Compound & Symmetry & lab value & Method & Result \\
\hline
Ga2 Se4 Zn1 & P$\bar{4}$2c, tetragonal & Ga2 Se4 Zn1 (defect chalcopyrite, I-4): density = 5.21 g/cm³ (structure uncertain) & r2SCAN & density 5.10 g/cm^3; energy above the lowest-energy combination of other phases -22 meV/atom; atomization energy per atom 3.23 eV atom⁻¹ \\
I1 N1 Th1 & P4/nmm, tetragonal & - & vdW-DF-cx & density 8.13 g/cm^3; energy above the lowest-energy combination of other phases -339 meV/atom \\
Ba1 Zn1 & Cmcm, orthorhombic & - & r2SCAN & density 4.83 g/cm^3; atomization energy per atom 1.94 eV atom⁻¹; density of states at the Fermi energy 0.819 per eV per atom \\
Pb$_2$Fe$_4$O$_8$·H$_2$O & P1, triclinic & - & r2SCAN+rVV10 & density 5.81 g/cm^3; energy above the lowest-energy combination of other phases 85 meV/atom; atomization energy per atom 4.73 eV atom⁻¹ \\
Cl2 Mg1 & Pbcn, orthorhombic & Cl2 Mg1 (rhombohedral, R-3m): density = 2.32 g/cm³ & vdW-DF-cx & density 2.47 g/cm^3; energy above the lowest-energy combination of other phases 31 meV/atom \\
Mg1 O3 S1 & R$\bar{3}$, rhombohedral & - & vdW-DF3-opt2 & density 2.81 g/cm^3; energy above the lowest-energy combination of other phases 121 meV/atom \\
Ba2 Sr2 Tl1 & I4/mmm, tetragonal & - & PBEsol & density 4.56 g/cm^3; density of states at the Fermi energy 0.86 per eV per atom \\
ordered CuGa$_{0.5}$Al$_{0.5}$S$_2$ & I$\bar{4}$, tetragonal & - & r2SCAN & density 3.95 g/cm^3; energy above the lowest-energy combination of other phases 1 meV/atom \\